Simulation summary

monoclinic Cu2SiS3 by r2SCAN meta-GGA -> largest longitudinal e 0.17 C/m², largest longitudinal d 1.3 pC/N, largest shear d 2.0 pC/N, size of hydrostatic d 0.9 pC/N, largest longitudinal g 16.7 mV m/N, largest thickness coupling k2 0.2 %
Ag2 Ca1 S4 Sn1 (space group I-42m) by r2SCAN+rVV10 and r2SCAN -> largest longitudinal e 0.45 C/m², largest longitudinal d 18.9 pC/N, largest shear d 53.1 pC/N, size of hydrostatic d 0.0 pC/N, largest longitudinal g 209 mV m/N, largest thickness coupling k2 3.7 %
Cr1 Mo1 O6 V2 (space group R3) by r2SCAN+U and HSE06 -> largest longitudinal e 0.49 C/m², largest longitudinal d 1.2 pC/N, largest shear d 3.0 pC/N, size of hydrostatic d 2.5 pC/N, largest longitudinal g 9.8 mV m/N, largest thickness coupling k2 0.5 %
Hg1 Mg3 Te4 (space group P-43m) by r2SCAN+rVV10 and r2SCAN -> largest longitudinal e 0.16 C/m², largest longitudinal d 4.2 pC/N, largest shear d 7.2 pC/N, size of hydrostatic d 0.0 pC/N, largest longitudinal g 46.7 mV m/N, largest thickness coupling k2 0.4 %
Ba2 In1 Te5 Y1 (space group Cmc2_1) by r2SCAN+rVV10 and r2SCAN -> largest longitudinal e 0.16 C/m², largest longitudinal d 4.3 pC/N, largest shear d 9.8 pC/N, size of hydrostatic d 4.3 pC/N, largest longitudinal g 34.9 mV m/N, largest thickness coupling k2 0.4 %
Cr1 O6 Sb1 Ti1 (space group P4_2nm) by r2SCAN+U and HSE06 -> largest longitudinal e 0.54 C/m², largest longitudinal d 1.9 pC/N, largest shear d 4.1 pC/N, size of hydrostatic d 1.6 pC/N, largest longitudinal g 11.6 mV m/N, largest thickness coupling k2 0.5 %
As2 Mg1 Sr2 (space group Cmc2_1) by r2SCAN+rVV10 and r2SCAN -> largest longitudinal e 0.43 C/m², largest longitudinal d 12.3 pC/N, largest shear d 19.9 pC/N, size of hydrostatic d 2.3 pC/N, largest longitudinal g 94.4 mV m/N, largest thickness coupling k2 2.5 %
Hg1 S3 Zn2 (space group Fdd2) by r2SCAN meta-GGA -> largest longitudinal e 0.36 C/m², largest longitudinal d 4.8 pC/N, largest shear d 8.4 pC/N, size of hydrostatic d 0.2 pC/N, largest longitudinal g 44.7 mV m/N, largest thickness coupling k2 1.0 %
Cd1 Te2 Zn1 (space group P-4m2) by r2SCAN+rVV10 and r2SCAN -> largest longitudinal e 0.04 C/m², largest longitudinal d 0.7 pC/N, largest shear d 1.6 pC/N, size of hydrostatic d 0.0 pC/N, largest longitudinal g 8.0 mV m/N, largest thickness coupling k2 0.0 %
Ag3 As1 O4 (space group R3c) by r2SCAN meta-GGA -> largest longitudinal e 0.28 C/m², largest longitudinal d 14.2 pC/N, largest shear d 26.6 pC/N, size of hydrostatic d 0.1 pC/N, largest longitudinal g 82.1 mV m/N, largest thickness coupling k2 0.5 %
Cu1 In1 Si1 Te4 (space group I-4) by r2SCAN+rVV10 and r2SCAN -> largest longitudinal e 0.15 C/m², largest longitudinal d 3.4 pC/N, largest shear d 10.9 pC/N, size of hydrostatic d 0.0 pC/N, largest longitudinal g 32.3 mV m/N, largest thickness coupling k2 0.3 %
ScGe2TaO8 (space group I-4m2) by r2SCAN meta-GGA -> largest longitudinal e 0.57 C/m², largest longitudinal d 2.9 pC/N, largest shear d 6.6 pC/N, size of hydrostatic d 0.0 pC/N, largest longitudinal g 19.7 mV m/N, largest thickness coupling k2 0.6 %
Sr3Ga3NbSi2O14 (space group P321) by r2SCAN meta-GGA -> largest longitudinal e 0.40 C/m², largest longitudinal d 4.5 pC/N, largest shear d 8.9 pC/N, size of hydrostatic d 0.0 pC/N, largest longitudinal g 41.1 mV m/N, largest thickness coupling k2 1.0 %
MgInCrO4 (space group P4122) by r2SCAN+U and HSE06 -> largest longitudinal e 0.00 C/m², largest longitudinal d 0.0 pC/N, largest shear d 0.3 pC/N, size of hydrostatic d 0.0 pC/N, largest longitudinal g 0.0 mV m/N, largest thickness coupling k2 0.0 %